Calculated properties

Compound	Symmetry	Theory	Result
Al2Ti6C	Fm-3m	r2SCAN meta-GGA	unit cell volume 556.9 Å³; number of formula units Z 4
IrRuTiO6	P4_2nm	r2SCAN+U	cell volume V 190.8 Å³; number of formula units Z 2; volume per atom 10.60 Å³